Simulation summary

According to r2SCAN+rVV10, a Zn(0001)/ScNiBi(110) junction has a shortest distance across of 2.39 Å and an interface dipole of 0.30 eV.
At the r2SCAN+rVV10 level, an AlP(100)/Ba$_3$TiS$_5$(001) junction shows a shortest distance across of 2.25 Å.
At the r2SCAN+rVV10 level, R-3m PdCoO2(01-12) on P212121 BaGeO3(001) shows a shortest distance across of 1.93 Å and an interface dipole of 1.93 eV.
According to r2SCAN+rVV10, a Pd$_4$Se(100)/GaAs(110) junction has a shortest distance across of 2.37 Å.
According to r2SCAN+rVV10, a TaS$_2$(0001)/PdSb$_2$(111) junction has a shortest distance across of 2.44 Å and a contact potential of 1.66 eV.
According to r2SCAN+rVV10, a Co$_2$FeAl(111)/trigonal La$_2$O$_3$(0001) junction has a shortest distance across of 1.85 Å and an interface dipole of 1.93 eV.
At the r2SCAN+rVV10 level, Fd-3m HfW2(110) on Pnma La2TiO5(001) shows a shortest distance across of 2.02 Å and an interface dipole of 1.99 eV.
According to r2SCAN+rVV10, a LaCuO$_3$(10$\bar{1}$4)/Ge(110) junction has a shortest distance across of 1.78 Å and an interface dipole of 0.743 eV.